{"formula": "Hf3Ti5C2N4", "sg": "P1", "xc": "r2SCAN meta-GGA", "volume of the unit cell [Å³]": 168.6, "number of formula units Z": 1}
{"formula": "Mg2HgZnSe4", "sg": "Cm", "xc": "PET-OMat-S (machine-learned potential)", "volume of the unit cell [Å³]": 432.1, "number of formula units Z": 2, "volume per atom [Å³]": 27.01}
{"formula": "Ti", "sg": "Im-3m", "xc": "MACE-MPA-0 (machine-learned potential)", "volume of the unit cell (2 atoms) [Å³]": 33.98, "volume per atom [Å³]": 16.99}
{"formula": "Si3Sn", "sg": "P-4m2", "xc": "DFT-LDA", "volume of the unit cell (4 atoms) [Å³]": 91.04}